DFT results

compound  symmetry  system  functional  remark  result
Ag$_2$CdO$_4$  I4$_1$/a, tetragonal  vacancy on the Ag sublattice (VAg)  r2SCAN with HSE06 band edges  -  zero phonon line (hole capture at charge +1) 1.39 eV; relaxation energy (hole capture at charge +1) 0.69 eV; mean phonon energy (hole capture at charge +1) 45 meV; lower bound on the Huang Rhys factor (hole capture at charge +1) 15.2; classical barrier to nonradiative capture (hole capture at charge +1) 0.18 eV; emission peak if radiative (hole capture at charge +1) 0.70 eV
BiSb3Te6  R-3m  Te on Sb's site  r2SCAN+rVV10 with HSE06 band edges  further charges may be stable  zero phonon line (hole capture at charge -1) 0.36 eV; relaxation energy (hole capture at charge -1) 0.11 eV; mean phonon energy (hole capture at charge -1) 11 meV; lower bound on the Huang Rhys factor (hole capture at charge -1) 10.5; classical barrier to nonradiative capture (hole capture at charge -1) 0.13 eV; emission peak if radiative (hole capture at charge -1) 0.25 eV
K$_2$Mg$_2$AsP  P4mm, tetragonal  K-site Pr (PrK), 1b position, fractional coordinates 0.5, 0.5, 0.28  r2SCAN+rVV10 with HSE06 band edges  -  zero phonon line (hole capture at charge +1) 1.44 eV; relaxation energy (hole capture at charge +1) 0.31 eV; mean phonon energy (hole capture at charge +1) 24 meV; lower bound on the Huang Rhys factor (hole capture at charge +1) 12.6; classical barrier to nonradiative capture (hole capture at charge +1) 1.05 eV; emission peak if radiative (hole capture at charge +1) 1.14 eV
Ba(OH)I  Pnma  I on O's site  r2SCAN+rVV10 with HSE06 band edges  -  zero phonon line (electron capture at charge 0) 2.47 eV; relaxation energy (electron capture at charge 0) 1.18 eV; mean phonon energy (electron capture at charge 0) 91 meV; classical barrier to nonradiative capture (electron capture at charge 0) 0.36 eV; emission peak if radiative (electron capture at charge 0) 1.30 eV; emission width at 300 K (electron capture at charge 0) 0.79 eV
ferroelectric orthorhombic hafnium oxide  -  Hf-site Nb (NbHf)  r2SCAN with HSE06 band edges  -  zero phonon line (hole capture at charge 0) 3.73 eV; relaxation energy (hole capture at charge 0) 0.93 eV; mean phonon energy (hole capture at charge 0) 73 meV; lower bound on the Huang Rhys factor (hole capture at charge 0) 12.7; classical barrier to nonradiative capture (hole capture at charge 0) 2.11 eV; emission peak if radiative (hole capture at charge 0) 2.80 eV
BaAu2SnS4  C2221  interstitial H  r2SCAN+rVV10 with HSE06 band edges  -  zero phonon line (hole capture at charge 0) 0.80 eV; relaxation energy (hole capture at charge 0) 0.38 eV; emission peak if radiative (hole capture at charge 0) 0.42 eV; emission width at 300 K (hole capture at charge 0) 0.41 eV
Ba$_2$TiS$_4$  P2$_1$/m, monoclinic  S-site N (NS), Wyck. 4f, x/a = -0.01, y/b = 0.01, z/c = 0.72  r2SCAN+rVV10 with HSE06 band edges  -  zero phonon line (electron capture at charge 0) 2.40 eV; relaxation energy (electron capture at charge 0) 0.74 eV; mean phonon energy (electron capture at charge 0) 41 meV; classical barrier to nonradiative capture (electron capture at charge 0) 0.93 eV; emission peak if radiative (electron capture at charge 0) 1.66 eV; emission width at 300 K (electron capture at charge 0) 0.51 eV
tin disulfide  Fd$\bar{3}$m, cubic  S-site N (NS)  r2SCAN with HSE06 band edges  -  zero phonon line (hole capture at charge -1) 1.35 eV; relaxation energy (hole capture at charge -1) 0.58 eV; mean phonon energy (hole capture at charge -1) 25 meV; lower bound on the Huang Rhys factor (hole capture at charge -1) 22.6; classical barrier to nonradiative capture (hole capture at charge -1) 0.26 eV; emission peak if radiative (hole capture at charge -1) 0.77 eV
sodium thioarsenite  P2$_1$3, cubic  antisite As on the S sublattice (AsS)  r2SCAN with HSE06 band edges  -  zero phonon line (electron capture at charge 0) 1.84 eV; relaxation energy (electron capture at charge 0) 0.60 eV; mean phonon energy (electron capture at charge 0) 29 meV; lower bound on the Huang Rhys factor (electron capture at charge 0) 20.5; classical barrier to nonradiative capture (electron capture at charge 0) 0.63 eV; emission peak if radiative (electron capture at charge 0) 1.23 eV
GaAl3O6  P-1  Mg on Ga's site  DFT-HSE06  further charges may be stable  zero phonon line (electron capture at charge 0) 4.92 eV; relaxation energy (electron capture at charge 0) 1.44 eV; mean phonon energy (electron capture at charge 0) 72 meV; lower bound on the Huang Rhys factor (electron capture at charge 0) 19.9; classical barrier to nonradiative capture (electron capture at charge 0) 2.10 eV; emission peak if radiative (electron capture at charge 0) 3.48 eV
Sr$_2$Bi$_2$O$_2$Se$_3$  C2/m, monoclinic  Bi-site Eu (EuBi)  r2SCAN with HSE06 band edges  -  zero phonon line (electron capture at charge 0) 0.91 eV; relaxation energy (electron capture at charge 0) 0.28 eV; mean phonon energy (electron capture at charge 0) 41 meV; lower bound on the Huang Rhys factor (electron capture at charge 0) 6.8; classical barrier to nonradiative capture (electron capture at charge 0) 0.36 eV; emission peak if radiative (electron capture at charge 0) 0.63 eV
NaBa$_3$TaO$_6$  R$\bar{3}$c, rhombohedral  vacancy on the Na sublattice (VNa)  r2SCAN with HSE06 band edges  further charges may be stable  zero phonon line (electron capture at charge 0) 3.98 eV; relaxation energy (electron capture at charge 0) 1.20 eV; mean phonon energy (electron capture at charge 0) 47 meV; lower bound on the Huang Rhys factor (electron capture at charge 0) 25.7; classical barrier to nonradiative capture (electron capture at charge 0) 1.62 eV; emission peak if radiative (electron capture at charge 0) 2.79 eV
CdZn7Se8  F-43m  Fe on Zn's site, site 24g at 0.0 0.25 0.25  r2SCAN with HSE06 band edges  -  zero phonon line (electron capture at charge +1) 1.47 eV; relaxation energy (electron capture at charge +1) 0.20 eV; mean phonon energy (electron capture at charge +1) 24 meV; lower bound on the Huang Rhys factor (electron capture at charge +1) 8.3; classical barrier to nonradiative capture (electron capture at charge +1) 2.01 eV; emission peak if radiative (electron capture at charge +1) 1.27 eV
NaZnPO4  P21/c  Zn on Na's site  r2SCAN with HSE06 band edges  -  zero phonon line (hole capture at charge 0) 4.77 eV; mean phonon energy (hole capture at charge 0) 56 meV; emission peak if radiative (hole capture at charge 0) 3.35 eV
Mg4Sb2O9  P-3c1  Mg vacancy, site 4d at 1/3 2/3 0.31  r2SCAN with HSE06 band edges  -  zero phonon line (electron capture at charge -1) 2.52 eV; relaxation energy (electron capture at charge -1) 1.19 eV; mean phonon energy (electron capture at charge -1) 62 meV; lower bound on the Huang Rhys factor (electron capture at charge -1) 19.3; classical barrier to nonradiative capture (electron capture at charge -1) 0.37 eV; emission peak if radiative (electron capture at charge -1) 1.33 eV
olivine-type Mg$_2$GeS$_4$  -  vacancy on the Ge sublattice (VGe)  r2SCAN with HSE06 band edges  further charges may be stable  zero phonon line (electron capture at charge +1) 1.86 eV; relaxation energy (electron capture at charge +1) 0.89 eV; mean phonon energy (electron capture at charge +1) 31 meV; lower bound on the Huang Rhys factor (electron capture at charge +1) 29.0; classical barrier to nonradiative capture (electron capture at charge +1) 0.26 eV; emission peak if radiative (electron capture at charge +1) 0.97 eV